First-principles data

| compound | space group | theory | mh* along the heaviest direction [m₀] | separation ΔE between the top valence band and the next lower band at the hole band edge [eV] | minimum same-k energy spacing from the lowest conduction band to the next near the conduction band minimum [eV] | minimum VB1–VB2 splitting over states near the VBM [eV] |
|---|---|---|---|---|---|---|
| CaAs2O6 | P-31m | r²SCAN | 8.31 | 0.21 | 1.64 | 0.01 |